Calculated properties

Nb2CoNiSi2 in #166 by DFT-HSE06 -> cell volume V (hexagonal axes, 18 atoms) 272.2 Å³
KAgF2 in P63/mmc by DFT-PBEsol -> volume of the conventional unit cell (8 atoms) 129.5 Å³
In2Ga2AlSb5 in R3m by DFT-PBEsol -> cell volume V (hexagonal axes) 932.1 Å³, number of formula units Z 3
Cs2AuH5 in #107 by DFT-PBEsol -> volume of the unit cell 355.3 Å³, number of formula units Z 2, volume per atom 22.21 Å³
YGa2 in #12 by PET-OMAD-S (machine-learned potential) -> cell volume V (12 atoms) 244.6 Å³
In6NAs5 in #156 by DFT-PBE -> volume of the conventional unit cell 330.1 Å³, number of atoms in the cell 12, volume per atom 27.51 Å³
Ti2WNbRu4 in #47 by DFT-r2SCAN -> cell volume V 118.3 Å³, number of formula units Z 1
LaOs2Si2 in I4/mmm by DFT-r2SCAN -> conventional cell volume 179.6 Å³, number of atoms in the cell 10
ordered Rb1.5K0.5O in #115 by SCAN -> unit cell volume 146.9 Å³, number of atoms in the cell 6
V2CN in #164 by CHGNet 0.3.0 (machine-learned potential) -> cell volume V 70.20 Å³, number of formula units Z 2, volume per atom 8.775 Å³
La3Al4 in Immm by r2SCAN+SOC -> unit cell volume (Z = 2) 394.6 Å³, volume per atom 28.19 Å³
Hf2Co2Zn in P4/mbm by DFT-r2SCAN -> conventional cell volume 152.8 Å³, number of formula units Z 2